DFT results

When AgCu2Al (F-43m, no. 216) is calculated with DFT (PBE), the unit cell volume (Z = 4) is 225.5 Å³ and the volume per atom is 14.09 Å³. We ran MACE-MPA-0+D3(BJ) (machine-learned potential) on Li4AuI2Cl (P2/m, no. 10) and found that its cell volume V is 172.2 Å³, its number of atoms in the cell is 8 and its volume per atom is 21.52 Å³.